Computed values

1. tetragonal Zr₂VSi [P4/n, tetragonal]: r²SCAN unit-cell volume (80 atoms) 1451 Å³, volume per atom 18.14 Å³
2. tetragonal ordered Mg₀.₅Cd₀.₅Se₀.₅S₀.₅ [I4₁md, tetragonal]: N12-SX unit-cell volume (16 atoms) 323.5 Å³
3. tetragonal ordered PbHf₀.₅Ti₀.₅O₃ [P4mm, tetragonal]: MACE-MPA-0+D3(BJ) (machine-learned potential) unit-cell volume (10 atoms) 136.1 Å³
4. trigonal Li₂₄BeZn₇P₄ [P3m1, trigonal]: r²SCAN unit-cell volume 493.2 Å³, number of formula units Z 1
5. rhombohedral GeIn₂Te₄ [R3m, rhombohedral]: r2SCAN+rVV10 unit-cell volume (hexagonal axes, Z = 3) 628.2 Å³
6. monoclinic Mg₃PtBi [P2₁/m, monoclinic]: r²SCAN unit-cell volume (10 atoms) 226.6 Å³
7. tetragonal tungsten trioxide [P4̄2₁m, tetragonal]: PET-OMAD-S (machine-learned potential) unit-cell volume 222.9 Å³, number of atoms in the cell 16
8. trigonal BaTeWO₆ [P3, trigonal]: r²SCAN unit-cell volume (9 atoms) 146.8 Å³